Within r2SCAN+U, rhombohedral Mn1 O2 (space group R-3m, #166) (element: Li) is found to have a mean binding energy of lithium in the interstices of 3.30 eV atom⁻¹, an average Li insertion potential vs. Li metal of 3.30 V, a volume expansion upon Li insertion of 11.8 %, an E_hull of the Li-filled phase (that phase excluded from the hull) of 15 meV atom⁻¹ and an average lithium insertion voltage of 3.30 V.